{"formula": "InIrY4", "sg": "F-43m", "case": "V(Y)[0] center, 24f site at (0.31, 0, 0), Y-rich conditions", "xc": "r²SCAN", "formation energy of the unrelaxed defect [eV]": 2.25, "net magnetic moment change Δμ [μ_B]": -0.4}
{"formula": "FeCo10B3", "sg": "Fm-3m", "case": "neutral B vacancy, B-rich", "xc": "r²SCAN", "formation energy of the unrelaxed defect [eV]": 1.75, "net magnetic moment change Δμ [μ_B]": 1.6}
{"formula": "hcp yttrium", "sg": "P63/mmc", "case": "V(Y)[0] center, Y-rich conditions", "xc": "r²SCAN", "formation energy of the unrelaxed defect [eV]": 2.28, "net magnetic moment change Δμ [μ_B]": -1}
{"formula": "Fe7Co", "sg": "Immm", "case": "neutral Co vacancy, Co-rich", "xc": "r²SCAN", "formation energy of the unrelaxed defect [eV]": 2.90, "net magnetic moment change Δμ [μ_B]": -1}
{"formula": "Al7C3N3", "sg": "P63mc", "case": "V(Al)[0] center, aluminum-rich environment, lattice site 2b: x/a = 1/3, y/b = 2/3, z/c = 0.36", "xc": "r²SCAN", "formation energy of the unrelaxed defect [eV]": 4.07}
{"formula": "WLu6O12", "sg": "R-3", "case": "V(Lu)[0] center, Lu-rich conditions", "xc": "r²SCAN", "formation energy of the unrelaxed defect [eV]": 15.13, "net magnetic moment change Δμ [μ_B]": 1}
{"formula": "LiNb3O8", "sg": "P21/c", "case": "neutral O vacancy, site 4e at 0.15 0.07 0.45, O-rich", "xc": "r²SCAN", "formation energy of the unrelaxed defect [eV]": 5.97, "net magnetic moment change Δμ [μ_B]": 0.0}
{"formula": "ZnAu2F8", "sg": "P21/c", "case": "neutral F vacancy, site 4e at 0.44 0.7 0.28, F-rich", "xc": "r²SCAN", "formation energy of the unrelaxed defect [eV]": 2.95, "net magnetic moment change Δμ [μ_B]": 1}